First-principles data

Tl4O4C (space group No. 11); DFT (r2SCAN); net magnetic moment: 0.00 μB per formula unit
CuY2Te (space group No. 63); r2SCAN+rVV10; total spin moment: 0.00 μB/formula unit
CuYOSe (space group No. 129); PBE0; total magnetic moment per formula unit: 0.00 μB
Ag5YbRa2S6 (space group No. 12); DFT (r2SCAN); magnetic moment per formula unit: 0.79 μB
MoFe2Na2O5 (space group No. 2); r2SCAN+U; net magnetic moment: 0.00 μB/formula unit
NiLi3F4 (space group No. 139); r2SCAN+U; total magnetic moment: 0.00 μB per formula unit
LuNi2As2 (space group I4/mmm); DFT (r2SCAN); total magnetic moment: 0.00 μB per formula unit
vacancy-ordered double perovskite TiCs2I6; r2SCAN+rVV10; total magnetization per formula unit: 0.00 μ_B
FeO2Cl (space group No. 12); DFT (PBEsol); magnetic moment: 0.36 μB per formula unit
Ag3Ni5 (space group No. 65); PBEsol+SOC; net magnetic moment: 2.15 μB per formula unit
Cr2CsF6 (space group No. 22); r2SCAN+U; magnetic moment per formula unit: 0.00 μB
BaGe2As2 (space group P42mc); r2SCAN+rVV10; total magnetization per formula unit: 0.00 μ_B
Pd3Ge2 (space group No. 63); DFT (r2SCAN); total magnetic moment: 0.00 μB/formula unit
wurtzite HgTe; r2SCAN+rVV10; net magnetic moment: 0.00 μB/formula unit
LaTeF (space group No. 194); hybrid DFT (HSE06); total spin moment per formula unit: 0.00 μB
Co3YO6 (space group No. 63); DFT (r2SCAN); magnetic moment per formula unit: 0.00 μB